DFT results

[DFT-r2SCAN] GaN(0001)–ScB2 interface: interface energy per unit area = -0.22 J/m2
[DFT-r2SCAN] β-Ga2O3(100)–NbAu2 interface: interface energy per unit area = 0.48 J/m2